Calculations on orthorhombic Al$_{10}$CaFe$_2$ (Cmcm) with r²SCAN yield a cell volume V of 811.2 Å³, a number of atoms in the cell of 52 and a volume per atom of 15.60 Å³.
With r²SCAN, we obtain for Sc3PdGa3 (Cmcm) a unit-cell volume (28 atoms) of 525.8 Å³ and a volume per atom of 18.78 Å³.
With HSE, we obtain for monoclinic Na$_5$P$_3$Sn (P2$_1$/c) a unit cell volume (Z = 4) of 818.6 Å³.
With MACE-MPA-0 (machine-learned potential), we obtain for rhombohedral In$_2$PSb (R$\bar{3}$m) a conventional cell volume (hexagonal axes) of 299.4 Å³ and a number of formula units Z of 3.
Calculations on cubic rubidium tetrafluoroborate (F$\bar{4}$3m) with r2SCAN+rVV10 yield a conventional cell volume (Z = 4) of 382.1 Å³ and a volume per atom of 15.92 Å³.
With GGA-PBEsol, we obtain for SnGeHgO₂Cl₂ (Cm) (remark: doubtful) a unit cell volume (Z = 2) of 282.0 Å³.
With PET-OMat-S (machine-learned potential), we obtain for rhombohedral Co$_2$NiPtSi$_8$ (R3m) a cell volume V (hexagonal axes) of 495.9 Å³ and a number of formula units Z of 3.
Calculations on tetragonal AsGa$_4$PSb$_2$ (I$\bar{4}$) with PET-OMAD-S (machine-learned potential) yield a conventional cell volume of 393.4 Å³ and a number of formula units Z of 2.
With r²SCAN, we obtain for monoclinic CaGeO$_8$P$_2$ (C2/m) a volume of the unit cell of 276.5 Å³ and a number of atoms in the cell of 24.
Calculations on hexagonal C$_2$SiW (P6$_3$mc) with PET-OMAD-S (machine-learned potential) yield a cell volume (8 atoms) of 92.04 Å³.
With r²SCAN, we obtain for Er2CoAl3 (P63/mmc) a unit cell volume of 219.2 Å³ and a number of formula units Z of 2.
Calculations on MgNi3O4 (Pm-3n) with GGA-PBEsol yield a volume of the unit cell of 146.2 Å³, a number of formula units Z of 2 and a volume per atom of 9.137 Å³.
Calculations on orthorhombic BiF$_2$N$_2$V (Cmmm) with LDA yield a cell volume of 158.3 Å³ and a number of atoms in the cell of 12.
Calculations on tetragonal AgTi$_4$ (I4/mmm) with r²SCAN yield a cell volume of 171.9 Å³ and a number of formula units Z of 2.
With rev-vdW-DF2, we obtain for monoclinic BrClOOs (C2/c) a conventional cell volume of 319.2 Å³, a number of atoms in the cell of 16 and a volume per atom of 19.95 Å³.
Calculations on V (Im-3m) with revPBE+D3 yield a volume of the unit cell of 25.06 Å³ and a number of atoms in the cell of 2.
With RPBE, we obtain for CsCl-type AgLi (Pm$\bar{3}$m) a volume of the unit cell of 33.90 Å³ and a number of formula units Z of 1.
With HSE, we obtain for monoclinic As$_4$Ba$_2$In$_2$Sr (C2/m) a volume of the unit cell (Z = 2) of 545.9 Å³ and a volume per atom of 30.32 Å³.
With r2SCAN+rVV10, we obtain for trigonal GeHgTe (P3m1) a cell volume (3 atoms) of 81.06 Å³.
Calculations on monoclinic Ni$_8$P$_2$Tm (C2/m) with GGA-PBE yield a unit cell volume of 267.1 Å³ and a number of atoms in the cell of 22.
Calculations on tetragonal copper(I) tetraiodomercurate(II) with LDA yield a cell volume (Z = 2) of 408.6 Å³.
With HSE, we obtain for PdNiSi2 (Pmc21) a unit cell volume of 105.6 Å³, a number of atoms in the cell of 8 and a volume per atom of 13.20 Å³.
Calculations on cubic Pt$_3$Y$_4$ (I$\bar{4}$3d) with GGA-PBEsol yield a conventional cell volume (Z = 4) of 641.2 Å³ and a volume per atom of 22.90 Å³.
Calculations on cubic rhenium trioxide (Pm$\bar{3}$m) with BLYP+U yield a unit-cell volume (4 atoms) of 56.10 Å³.